GaScO3 (space group C2/m); G0W0@r²SCAN; calculated smallest vertical QP gap minus fundamental QP gap (G₀W₀ without e–h interaction) 0.00 eV
MgZn2Se3 (space group Cc); G0W0@r²SCAN; calculated smallest vertical QP gap minus fundamental QP gap (G₀W₀ without e–h interaction) 0.00 eV